compound & symmetry & functional & remark & result \\
\hline
orthorhombic In2SnS4 (indium tin sulfide) & Cmcm & HSE06 & - & calculated E_g 0.66 eV \\
orthorhombic InNbO4 (indium niobium oxide) & Pnc2 & r²SCAN & signs depend on the cell's orientation & ionic Pockels coefficient r33 5.82 pm/V; ionic Pockels coefficient r42 5.71 pm/V; ionic Pockels coefficient r23 2.59 pm/V; ionic Pockels coefficient r13 2.39 pm/V; ionic Pockels coefficient r51 1.76 pm/V \\
orthorhombic La-Pd-Cu compound La3Pd3Cu2 & Cmcm & r²SCAN & - & ρ_calc 7.99 g/cm^3; formation energy with respect to competing phases 41 meV per atom; cohesion energy 4.59 eV atom⁻¹; electronic density of states at the Fermi level N(E_F) 0.54 per eV per atom \\
RhTi3V4S14 & P1 & r²SCAN & - & E_form -1.23 eV atom⁻¹ \\